{"formula": "Ag5Cu", "sg": "P4/mmm", "xc": "PET-OMat-S (machine-learned potential)", "shear modulus (Hill average) [GPa]": 21.30, "Young's modulus (Hill average) [GPa]": 59.33, "elastic constant C11 [GPa]": 127.2, "elastic constant C12 [GPa]": 59.89, "elastic constant C13 [GPa]": 88.39, "elastic constant C33 [GPa]": 100.4}
{"formula": "Ga3Zr2", "sg": "Cmcm", "xc": "PET-MAD-S 1.6 (machine-learned potential)", "shear modulus (Hill average) [GPa]": 64.37, "Young's modulus (Hill average) [GPa]": 162.9, "Poisson's ratio (Hill average)": 0.265, "longitudinal speed of sound in a polycrystal [km/s]": 5.329, "transverse speed of sound in a polycrystal [km/s]": 3.012, "elastic Debye temperature [K]": 378.2}
{"formula": "Sc3Fe2Co6Ni", "sg": "R-3m", "xc": "PET-OMat-S (machine-learned potential)", "shear modulus (Hill average) [GPa]": 49.64, "Young's modulus (Hill average) [GPa]": 131.8, "elastic constant C11 [GPa]": 199.2, "elastic constant C12 [GPa]": 102.0, "elastic constant C13 [GPa]": 81.16, "elastic constant C33 [GPa]": 223.6}
{"formula": "In2LaO6Y", "sg": "Pmn21", "xc": "SevenNet-0 (machine-learned potential)", "shear modulus (Hill average) [GPa]": 52.83, "Young's modulus (Hill average) [GPa]": 140.6, "highest zone-centre vibration of the computed cell [cm⁻¹]": 571.7, "energy of mixing from LaInO3 and YInO3 in the Pnma structure [meV/atom]": 3.666, "Poisson's ratio (Hill average)": 0.331, "longitudinal speed of sound in a polycrystal [km/s]": 5.631}
{"formula": "CGe2Si2", "sg": "Imm2", "xc": "PET-OMAD-S (machine-learned potential)", "shear modulus (Hill average) [GPa]": 57.55, "Young's modulus (Hill average) [GPa]": 146.4, "Poisson's ratio (Hill average)": 0.272, "Vickers hardness (empirical estimate) [GPa]": 8.689, "longitudinal speed of sound in a polycrystal [km/s]": 6.577, "transverse speed of sound in a polycrystal [km/s]": 3.682}
{"formula": "Li2Rb2S4Zr", "sg": "P1", "xc": "MACE-MPA-0 (machine-learned potential)", "shear modulus (Hill average) [GPa]": 7.79, "Young's modulus (Hill average) [GPa]": 20.05, "highest zone-centre vibration of the computed cell [cm⁻¹]": 440.5, "energy relative to the C222 order with 100% unlike pairs [meV/atom]": 88.13, "Poisson's ratio (Hill average)": 0.288, "longitudinal speed of sound in a polycrystal [km/s]": 3.161}
{"formula": "MoSi2V2", "sg": "P4/mbm", "xc": "MACE-MPA-0 (machine-learned potential)", "shear modulus (Hill average) [GPa]": 117.1, "Young's modulus (Hill average) [GPa]": 297.8, "elastic constant C11 [GPa]": 393.4, "elastic constant C12 [GPa]": 164.8, "elastic constant C13 [GPa]": 147.8, "elastic constant C33 [GPa]": 280.7}
{"formula": "BaLaO6RuSr", "sg": "R3", "xc": "PBE0", "remark": "not the ground state", "shear modulus (Hill average) [GPa]": 46.51, "Young's modulus (Hill average) [GPa]": 124.7, "highest zone-centre vibration of the computed cell [cm⁻¹]": 752.0, "largest spin moment on one atom [μB]": 1.896, "energy of mixing from Ba2LaRuO6 and Sr2LaRuO6 in the R-3 structure [meV/atom]": 8.233, "Poisson's ratio (Hill average)": 0.341}
{"formula": "Ba2O6PtTi", "sg": "Fm-3m", "xc": "LDA", "shear modulus (Hill average) [GPa]": 106.1, "Young's modulus (Hill average) [GPa]": 270.2, "elastic constant C11 [GPa]": 347.4, "elastic constant C12 [GPa]": 124.3, "elastic constant C44 [GPa]": 102.7}
{"formula": "LiCuZn2", "sg": "Immm", "xc": "PET-OMat-S (machine-learned potential)", "shear modulus (Hill average) [GPa]": 32.77, "Young's modulus (Hill average) [GPa]": 86.06, "highest zone-centre vibration of the computed cell [cm⁻¹]": 397.5, "Poisson's ratio (Hill average)": 0.313, "longitudinal speed of sound in a polycrystal [km/s]": 4.364, "transverse speed of sound in a polycrystal [km/s]": 2.276}
{"formula": "Bi3SbTe2", "sg": "C2/c", "xc": "SevenNet-0 (machine-learned potential)", "remark": "doubtful: it relaxed to a cell whose proportions differ from the given one's by over 8%", "shear modulus (Hill average) [GPa]": 14.10, "Young's modulus (Hill average) [GPa]": 38.14, "Poisson's ratio (Hill average)": 0.352, "longitudinal speed of sound in a polycrystal [km/s]": 2.752, "transverse speed of sound in a polycrystal [km/s]": 1.314, "elastic Debye temperature [K]": 135.8}
{"formula": "CuGa2PSe2", "sg": "I-4m2", "xc": "PBEsol", "shear modulus (Hill average) [GPa]": 36.03, "Young's modulus (Hill average) [GPa]": 93.24, "elastic constant C11 [GPa]": 131.4, "elastic constant C12 [GPa]": 34.63, "elastic constant C13 [GPa]": 59.82}
{"formula": "ZrZnAg", "sg": "P4/nmm", "xc": "MACE-MPA-0 (machine-learned potential)", "shear modulus (Hill average) [GPa]": 30.13, "Young's modulus (Hill average) [GPa]": 80.91, "elastic constant C11 [GPa]": 115.0, "elastic constant C12 [GPa]": 58.16, "elastic constant C13 [GPa]": 80.09, "elastic constant C33 [GPa]": 106.0}
{"formula": "Mn2FeGa", "sg": "F-43m", "xc": "MACE-MPA-0 (machine-learned potential)", "shear modulus (Hill average) [GPa]": 58.16, "Young's modulus (Hill average) [GPa]": 154.2, "elastic constant C11 [GPa]": 169.2, "elastic constant C12 [GPa]": 136.2, "elastic constant C44 [GPa]": 125.4, "Poisson's ratio (Hill average)": 0.325}
{"formula": "ordered AuIn0.5Ga0.5O2", "sg": "P-6m2", "xc": "PET-MAD-S 1.6 (machine-learned potential)", "shear modulus (Hill average) [GPa]": 39.68, "Young's modulus (Hill average) [GPa]": 109.3, "elastic constant C11 [GPa]": 190.6, "elastic constant C12 [GPa]": 97.26, "elastic constant C13 [GPa]": 113.1, "elastic constant C33 [GPa]": 382.6}
{"formula": "O6SnSr2Zr", "sg": "C2/m", "xc": "rigid-ion Morse (force field)", "shear modulus (Hill average) [GPa]": 76.45, "Young's modulus (Hill average) [GPa]": 197.2, "Poisson's ratio (Hill average)": 0.289, "longitudinal speed of sound in a polycrystal [km/s]": 6.662, "transverse speed of sound in a polycrystal [km/s]": 3.626, "elastic Debye temperature [K]": 502.8}
{"formula": "CuGaMn2", "sg": "P4/mmm", "xc": "PET-OMat-S (machine-learned potential)", "shear modulus (Hill average) [GPa]": 63.22, "Young's modulus (Hill average) [GPa]": 157.9, "elastic constant C11 [GPa]": 168.6, "elastic constant C12 [GPa]": 55.97, "elastic constant C13 [GPa]": 84.19, "elastic constant C33 [GPa]": 159.6}
{"formula": "stannic sulfide (SnS2)", "sg": "I-42d", "xc": "r2SCAN", "shear modulus (Hill average) [GPa]": 8.31, "Young's modulus (Hill average) [GPa]": 20.94, "elastic constant C11 [GPa]": 26.32, "elastic constant C12 [GPa]": 1.50, "elastic constant C13 [GPa]": 18.26, "elastic constant C33 [GPa]": 30.43}
{"formula": "AlInMn", "sg": "P42/mmc", "xc": "r2SCAN", "remark": "not the ground state; doubtful", "shear modulus (Hill average) [GPa]": 42.88, "Young's modulus (Hill average) [GPa]": 105.5, "elastic constant C11 [GPa]": 145.1, "elastic constant C12 [GPa]": 3.04, "elastic constant C13 [GPa]": 35.78, "elastic constant C33 [GPa]": 151.4}
{"formula": "Co2Cu", "sg": "P-3m1", "xc": "EAM (force field)", "shear modulus (Hill average) [GPa]": 60.89, "Young's modulus (Hill average) [GPa]": 161.0, "elastic constant C11 [GPa]": 261.6, "elastic constant C12 [GPa]": 111.3, "elastic constant C13 [GPa]": 84.08, "elastic constant C33 [GPa]": 276.7}
{"formula": "Ba4BiBrSTe", "sg": "I-4m2", "xc": "MACE-MPA-0 (machine-learned potential)", "shear modulus (Hill average) [GPa]": 16.67, "Young's modulus (Hill average) [GPa]": 41.62, "elastic constant C11 [GPa]": 65.18, "elastic constant C12 [GPa]": 11.47, "elastic constant C13 [GPa]": 9.71, "elastic constant C33 [GPa]": 56.74}
{"formula": "ordered K0.5Li0.5MgBi", "sg": "P4mm", "xc": "PBEsol", "shear modulus (Hill average) [GPa]": 7.93, "Young's modulus (Hill average) [GPa]": 20.74, "elastic constant C11 [GPa]": 55.47, "elastic constant C12 [GPa]": 1.72, "elastic constant C13 [GPa]": 9.24}
{"formula": "AsFSr", "sg": "Cmcm", "xc": "SevenNet-l3i5 (machine-learned potential)", "remark": "doubtful: it relaxed to a cell whose proportions differ from the given one's by over 8%", "shear modulus (Hill average) [GPa]": 21.51, "Young's modulus (Hill average) [GPa]": 56.31, "Poisson's ratio (Hill average)": 0.309, "longitudinal speed of sound in a polycrystal [km/s]": 3.994, "transverse speed of sound in a polycrystal [km/s]": 2.100, "elastic Debye temperature [K]": 255.0}
{"formula": "P3SSc4", "sg": "Cmmm", "xc": "MACE-MPA-0 (machine-learned potential)", "shear modulus (Hill average) [GPa]": 71.95, "Young's modulus (Hill average) [GPa]": 171.9, "Poisson's ratio (Hill average)": 0.195, "longitudinal speed of sound in a polycrystal [km/s]": 7.443, "transverse speed of sound in a polycrystal [km/s]": 4.583, "elastic Debye temperature [K]": 569.5}
{"formula": "Mn3Fe3Ge2", "sg": "Pmmm", "case": "1 + 1 superlattice", "xc": "PET-OMat-S (machine-learned potential)", "shear modulus (Hill average) [GPa]": 87.71, "Young's modulus (Hill average) [GPa]": 229.0, "Poisson's ratio (Hill average)": 0.305, "longitudinal speed of sound in a polycrystal [km/s]": 6.042, "transverse speed of sound in a polycrystal [km/s]": 3.200, "elastic Debye temperature [K]": 470.7}
{"formula": "AuLaPd4", "sg": "Cmmm", "xc": "PET-OMat-S (machine-learned potential)", "shear modulus (Hill average) [GPa]": 45.39, "Young's modulus (Hill average) [GPa]": 120.8, "Poisson's ratio (Hill average)": 0.330, "longitudinal speed of sound in a polycrystal [km/s]": 4.052, "transverse speed of sound in a polycrystal [km/s]": 2.040, "elastic Debye temperature [K]": 253.8}
{"formula": "AgNb4Ru5", "sg": "C2/m", "xc": "PET-MAD-S 1.6 (machine-learned potential)", "shear modulus (Hill average) [GPa]": 75.87, "Young's modulus (Hill average) [GPa]": 201.4, "Poisson's ratio (Hill average)": 0.327, "longitudinal speed of sound in a polycrystal [km/s]": 5.338, "transverse speed of sound in a polycrystal [km/s]": 2.707, "elastic Debye temperature [K]": 360.0}
{"formula": "ClSSc", "sg": "Pmmn", "xc": "optPBE-vdW", "shear modulus (Hill average) [GPa]": 20.54, "Young's modulus (Hill average) [GPa]": 50.23, "Poisson's ratio (Hill average)": 0.223}
{"formula": "ordered Zr0.5Ti0.5Ge0.5Si1.5", "sg": "C2", "xc": "PET-OMat-S (machine-learned potential)", "shear modulus (Hill average) [GPa]": 86.63, "Young's modulus (Hill average) [GPa]": 209.7, "Poisson's ratio (Hill average)": 0.210, "longitudinal speed of sound in a polycrystal [km/s]": 6.789, "transverse speed of sound in a polycrystal [km/s]": 4.113, "elastic Debye temperature [K]": 537.1}
{"formula": "Bi3InS6", "sg": "R3m", "xc": "MACE-MPA-0+D3(BJ) (machine-learned potential)", "shear modulus (Hill average) [GPa]": 16.96, "Young's modulus (Hill average) [GPa]": 43.94, "elastic constant C11 [GPa]": 75.20, "elastic constant C12 [GPa]": 37.32, "elastic constant C13 [GPa]": 18.53, "elastic constant C33 [GPa]": 43.66}
{"formula": "Cd5Zn2S6Se", "sg": "R3m", "xc": "Stillinger-Weber (force field)", "shear modulus (Hill average) [GPa]": 39.97, "Young's modulus (Hill average) [GPa]": 100.4, "elastic constant C11 [GPa]": 125.6, "elastic constant C12 [GPa]": 40.60, "elastic constant C13 [GPa]": 38.22, "elastic constant C33 [GPa]": 129.8}
{"formula": "C2Sc2Ti", "sg": "C2/c", "xc": "MACE-MPA-0 (machine-learned potential)", "shear modulus (Hill average) [GPa]": 79.59, "Young's modulus (Hill average) [GPa]": 195.3, "Poisson's ratio (Hill average)": 0.227, "longitudinal speed of sound in a polycrystal [km/s]": 7.755, "transverse speed of sound in a polycrystal [km/s]": 4.608, "elastic Debye temperature [K]": 625.3}